| Crystal | Space group | Method | Lowest optical phonon frequency ω_opt(Γ) [cm-1] | Wavenumber of the highest vibrational mode at the Brillouin zone center with TO–LO splitting [cm-1] | Average frequency of the IR-active modes [cm-1] |
|---|---|---|---|---|---|
| NaLi3Zn2Cl8 | P21/m, monoclinic | r2SCAN+rVV10 | 40 | 370 | 189 |